Calculations on schafarzikite (FeSb₂O₄) with r²SCAN+U yield a magnetic moment of 0.00 μB per formula unit. With hybrid DFT (HSE06), we obtain for Al4SiC4 (Pnma) a net magnetic moment of 0.00 μB per formula unit. With r²SCAN+D4, we obtain for Heusler Ru2MnGa (Fm-3m) (remark: in its own antiferromagnetic order) a net magnetisation per formula unit of 0.00 μB. With DFT (r2SCAN), we obtain for CrAgP₂S₆ (P312) a magnetic moment of 3.0 μB/formula unit.